BiSbS3 (space group R3m) was studied in r²SCAN+D3(BJ), where its cell volume V (hexagonal axes, Z = 3) equals 376.9 Å³.
In3AlN4 (space group P-43m) was studied in DFT-PBE, where its cell volume V equals 116.2 Å³ and its number of formula units Z equals 1.
beta-carborundum was studied in revPBE, where its cell volume V (Z = 4) equals 85.44 Å³.
C15 SrRh2 was studied in DFT-PBE, where its cell volume V equals 465.9 Å³ and its number of atoms in the cell equals 24.